Calculated properties

* Ti4GeSb2 (I4/mcm): DFT (r2SCAN) ΔE_f -0.61 eV atom⁻¹
* La2Fe4Co13 (R3m): DFT (r2SCAN) ΔE_f -0.01 eV atom⁻¹
* Ca2SnPF3 (R-3m): DFT (r2SCAN) ΔE_f -2.92 eV atom⁻¹
* alpha-GeS: B3LYP ΔE_f -0.28 eV atom⁻¹ [observed: formation enthalpy = -69 kJ/mol (orthorhombic)]
* YTaOsPtSb2 (Pmn2_1): DFT (r2SCAN) ΔE_f -0.78 eV atom⁻¹
* MnGa4 (Im-3m): DFT (LDA) ΔE_f -0.19 eV atom⁻¹
* Ca8Te3SeF8 (C2/m): DFT (PBEsol) ΔE_f -3.02 eV atom⁻¹
* Ba2GaAl (R3m): PET-OMat-S (machine-learned potential) ΔE_f -0.29 eV atom⁻¹
* LiYVO4 (Cmcm): DFT (r2SCAN) ΔE_f -2.98 eV atom⁻¹
* TlIn2O4 (Fd-3m): DFT (r2SCAN) ΔE_f -1.47 eV atom⁻¹
* CaYIn2 (Fm-3m): DFT (r2SCAN) ΔE_f -0.58 eV atom⁻¹
* Pb2CdSSe2 (Imm2): vdW-DF ΔE_f -0.69 eV atom⁻¹